Calculated properties

According to r²SCAN+rVV10, Cs₂PaU₂S₆ (C2/m) has an energy above hull of 22 meV/atom, a cohesive energy of 5.35 eV/atom, a density of 5.45 g/cm³ and a formation energy with spin-orbit coupling of -1.797 eV/atom.

At the r²SCAN+U level, PuGeF₆ (R-3m) shows an energy above hull of 256 meV/atom and a density of 4.27 g/cm³.

According to r2SCAN, CaSc₂HfO₆ (R3) has an energy above hull of 49 meV/atom, a cohesive energy of 7.06 eV/atom, a density of 5.40 g/cm³ and a formation energy with spin-orbit coupling of -3.705 eV/atom.

According to r2SCAN, TlV3O8 (P21/m) has an energy above hull of 0.0 meV/atom, a cohesive energy of 5.57 eV/atom, a density of 4.92 g/cm³ and a formation energy with spin-orbit coupling of -2.321 eV/atom.

At the r2SCAN level, AgMgInF₆ (P4₂nm) shows an energy above hull of 39 meV/atom, a cohesive energy of 4.12 eV/atom and a density of 4.80 g/cm³.

According to r2SCAN, CaMg₂TcN₄ (Pmn2₁) has an energy above hull of 0.0 meV/atom, a cohesive energy of 4.67 eV/atom and a density of 3.62 g/cm³.

According to r2SCAN, Sr₂AgZnF₈ (P-1) has an energy above hull of 61 meV/atom, a cohesive energy of 4.29 eV/atom and a density of 4.64 g/cm³.

At the r2SCAN level, PbZrSiO₅ (C2/c) shows an energy above hull of 37 meV/atom, a cohesive energy of 6.27 eV/atom, a density of 6.12 g/cm³ and a formation energy with spin-orbit coupling of -2.805 eV/atom.

At the r2SCAN level, CsLiBaP2O7 (P21/c) shows an energy above hull of 0.0 meV/atom, a cohesive energy of 5.32 eV/atom and a density of 3.76 g/cm³.

At the r2SCAN level, NaGaTa(PO₄)₃ (R3c) shows an energy above hull of 2 meV/atom, a cohesive energy of 5.67 eV/atom, a density of 3.99 g/cm³ and a formation energy with spin-orbit coupling of -2.547 eV/atom.

At the r²SCAN+U level, Na₂CuFeF₇ (Cc) shows an energy above hull of 9 meV/atom and a density of 3.60 g/cm³.

At the r2SCAN level, K₃Sb₂(NO₃)₂F₇ (C2/m) shows an energy above hull of 112 meV/atom, a cohesive energy of 3.88 eV/atom, a density of 3.42 g/cm³ and a formation energy with spin-orbit coupling of -1.856 eV/atom.

According to r2SCAN, ordered Ge₀.₅Si₀.₅ (C2/m) has an energy above hull of 58 meV/atom, a cohesive energy of 4.22 eV/atom and a density of 3.81 g/cm³.

At the r²SCAN+rVV10 level, BaHTe (R3m) shows an energy above hull of 29 meV/atom, a cohesive energy of 3.74 eV/atom, a density of 5.03 g/cm³ and a formation energy with spin-orbit coupling of -1.377 eV/atom.

According to r2SCAN, Ag₆Se₂S (C2/c) has an energy above hull of 50 meV/atom, a cohesive energy of 2.88 eV/atom and a density of 6.45 g/cm³.

At the r²SCAN+rVV10 level, Rb(H₂Se)(SeH) (Cmc2₁) shows an energy above hull of 29 meV/atom, a cohesive energy of 2.60 eV/atom and a density of 3.08 g/cm³.